First-principles data

Formula; Space group; Method; Magnon band width [meV]
Mn(NH3)2I2; C2/m; r2SCAN+U+rVV10; 2.5
Mg2Rh3Te; P-3m1; r2SCAN; 561
Cu3CoS4; P-43m; r2SCAN; 69